First-principles data

Calculations on C14H20Cl2N2Na2O7S2 [C2, #5] with r²SCAN+rVV10 and r²SCAN yield an elastic constant C44 of 8.2 GPa, an elastic constant C55 of 13.2 GPa, an elastic constant C66 of 6.7 GPa, an elastic constant C15 of 0.9 GPa, an elastic constant C25 of -0.6 GPa and an elastic constant C35 of 5.6 GPa.
With AM05, we obtain for LaAu2Zn2B [P4/mmm] a volume of 18 Å3/atom.